Computed values

| Crystal | Space group | Method | Volume of the unit cell (18 atoms) [Å³] | Volume per atom [Å³] |
|---|---|---|---|---|
| Ba6Cu2N | P21/c | r2SCAN meta-GGA | 709.0 | 39.39 |